DFT results

DFT (r2SCAN) predicts that Ho2CBi [No. 194] has a formation energy of -0.8 eV per atom.

DFT (r2SCAN) predicts that Sc2Pt3Si2 [No. 55] has a spin polarisation of the current, negative for the minority spin of 0.0 %, a lowest plasma frequency of any direction of 1.15 eV, a highest plasma frequency of any direction of 2.40 eV, a resistivity times mean free path of 51.9 10⁻¹⁶ Ω m², a resistivity times mean free path, along the best axis of 33.4 10⁻¹⁶ Ω m² and a resistivity times mean free path, along the worst axis of 118.9 10⁻¹⁶ Ω m².

HSE06 multiphonon and radiative capture in SRH statistics gives the lithium–oxygen complex in a film of Ga18In18N36 of thickness 400 nm and dopant density 3×10¹⁷ cm⁻³ a log10 of the SRH lifetime of -9.58 s.

PET-OMAD-S (machine-learned potential) predicts that AlB2-type ZrB2 (pressure: 2.5 GPa) (remark: without LO-TO splitting) has a highest zone-center phonon frequency of 751 cm⁻¹.

DFT (r2SCAN) gives ordered Si0.5Ge0.5 [No. 44] a formation energy of 0.1 eV per atom.

DFT (PBE) gives Dy2MgGe2 [No. 127] a volume of 22 Å³ per atom.

r2SCAN+rVV10 gives K3Ba2Sb3 [No. 121] a volume of 41 Å³ per atom.

DFT (r2SCAN) gives SrSc4Au4 [No. 129] a volume of 22 Å³ per atom.

DFT (r2SCAN) gives MgRh6Si4 [P-6m2] a volume of 14 Å³ per atom.

DFT (PBEsol) gives CrMo3 [No. 225] a longitudinal speed of sound in a polycrystal of 6.691 km/s, a transverse speed of sound in a polycrystal of 3.537 km/s and an elastic Debye temperature of 484.3 K.

DFT (r2SCAN) gives Pb2YAgSe4 [No. 12] a formation energy of -1.0 eV per atom.

r2SCAN+rVV10 gives TlGa2S2 [P-6m2] a width of the hyperbolic range of photon energy of 0.00 eV, a chroma C* of 15, a lightness L* of 54, a redness a* of -1, a yellowness b* of 15 and a least plasma energy over polarisations of 2.29 eV.